First-principles data

crystal, symmetry, functional, unit cell volume (12 atoms) [Å³]
PdSnSr, Pnma, PBE, 303.8